Simulation summary

V–BAs(110) interface by r²SCAN with HSE06 band edges (remark: this method failed a lab check: a barrier's change between two contacts on one III–V crystal; this method failed a lab check: a barrier's change between two nitrides or other such compounds on Si or Ge) => electron barrier 1.08 eV, hole barrier 0.678 eV
GaCdON [Pca2_1] by DFT (r2SCAN) => largest shear thickness coupling k2 9.9 %, largest clamped film e31f 1.32 C/m², largest harvesting figure 14.4 GPa
Al2GaN3 [Cc] by DFT (r2SCAN) => elastic constant (C46) -53.0 GPa
Ga5PdSr2 [Cmcm] by DFT (r2SCAN) => permittivity at 633 nm (ε1) -2.1, permittivity at 633 nm (ε2) 22
In4RhCa [Cmcm] by DFT (r2SCAN) => field gradient Vzz (Ca) 2.17 ×10²¹ V/m², field gradient's asymmetry (Ca) 0.07, quadrupole coupling size (Ca) 2.14 MHz, highest NQR line (Ca) 0.458 MHz, field gradient Vzz (Rh) 2.63 ×10²¹ V/m², field gradient's asymmetry (Rh) 0.72
CoSO4 [I-4] by r²SCAN+U => electron mass (in the ab plane) 15 m_e
Ta3Te2 [I4/mmm] by isotropic Eliashberg theory in PBEsol, with spin-orbit coupling => superconducting temperature by isotropic Eliashberg theory, with spin-orbit coupling 0.6 K
CoNaO2 [Pna2_1] by r²SCAN+U => shear modulus 24 GPa, Young's modulus 61 GPa